First-principles data

CrCoSr2O8 [P-1, No. 2] by r2SCAN → cell volume (Z = 2) 341.3 Å³
BaCd2ZnSe4 [I-42m] by r2SCAN+rVV10 → cell volume (Z = 2) 426.9 Å³, volume per atom 26.68 Å³
TaYN2O [Ima2, No. 46] by r2SCAN → cell volume (Z = 4) 248.5 Å³
Au2CaSr2 [P4/mbm, No. 127] by r2SCAN → cell volume (10 atoms) 306.0 Å³, volume per atom 30.60 Å³
MoSe2 [P31m, No. 157] by r2SCAN+rVV10 → cell volume 190.4 Å³, number of atoms in the cell 9, volume per atom 21.16 Å³
GdSc2ZnN [P4/mmm] by PBEsol+U+D3(BJ) → cell volume (Z = 1) 88.12 Å³, volume per atom 17.62 Å³
In2Au4SbBi [Fmmm, No. 69] by PBEsol → cell volume (32 atoms) 739.6 Å³
Zn3Cd2S4Se [I-4m2, No. 119] by MACE-MPA-0+D3(BJ) (machine-learned potential) → cell volume 443.9 Å³, number of atoms in the cell 20
ZrMnIn3 [P2/m] by PET-OMat-S (machine-learned potential) (remark: not the ground state) → cell volume (10 atoms) 212.3 Å³, volume per atom 21.23 Å³
LaAg2Au2 [Immm] by HSE06 → cell volume 219.9 Å³, number of atoms in the cell 10
C18H10F2N2S4 [P-1] by rVV10 → cell volume (Z = 1) 402.1 Å³
Ni3CoTaZr [Cc, No. 9] by PBEsol → cell volume (Z = 4) 310.1 Å³, volume per atom 12.92 Å³
Ti4Ca3SrO12 [Amm2, No. 38] by PBEsol → cell volume (40 atoms) 452.1 Å³
PdRb2O2 [Cmc21, No. 36] by r2SCAN0 → cell volume 359.5 Å³, number of atoms in the cell 20
RhMo [P2/m, No. 10] by PET-OMat-S (machine-learned potential) → cell volume (Z = 3) 88.41 Å³
SnNi2Y [P63/mmc, No. 194] by r2SCAN → cell volume (Z = 2) 140.8 Å³
Sn9MgY2 [P4/mmm, No. 123] by r2SCAN → cell volume (12 atoms) 309.4 Å³, volume per atom 25.78 Å³
RhIrMg4Ge2 [P-6m2, No. 187] by r2SCAN → cell volume 138.3 Å³, number of formula units Z 1
SnSi2Ge4C [Pm, No. 6] by PBEsol → cell volume 160.2 Å³, number of formula units Z 1
In4PAs2Sb [Pmm2, No. 25] by revTPSS → cell volume 235.4 Å³, number of atoms in the cell 8
delafossite CuPrO2 by r2SCAN → cell volume (hexagonal axes) 212.3 Å³, number of atoms in the cell 12
Mg3CdZn2Se6 [Cm] by PBEsol → cell volume (Z = 2) 604.9 Å³
HgCuAgGeSe4 [I-4, No. 82] by LDA → cell volume (Z = 2) 386.7 Å³
ZnFeCoO4 [P4122] by PBE+U → cell volume (Z = 4) 290.6 Å³
Ca2Ga2O5 [Ima2] by r2SCAN → cell volume 435.6 Å³, number of formula units Z 4
ScCrB2O6 [R-3, No. 148] by r2SCAN+U → cell volume (hexagonal axes, 30 atoms) 280.2 Å³
GaNiLa [P4/nmm, No. 129] by r2SCAN → cell volume (6 atoms) 127.7 Å³, volume per atom 21.29 Å³
FeCuSm2O6 [P21/c, No. 14] by r2SCAN+U → cell volume (Z = 2) 227.8 Å³, volume per atom 11.39 Å³
Mo2S3Se [P21/m] by MACE-MPA-0+D3(BJ) (machine-learned potential) → cell volume 220.2 Å³, number of atoms in the cell 12, volume per atom 18.35 Å³
scheelite LuLiF4 by PBE0 → cell volume (Z = 4) 279.1 Å³
SiC [R-3m, No. 166] by r2SCAN → cell volume (hexagonal axes) 627.6 Å³, number of formula units Z 30, volume per atom 10.46 Å³
Ba2TlKBr6 [R3, No. 146] by r2SCAN → cell volume (hexagonal axes, 30 atoms) 1288 Å³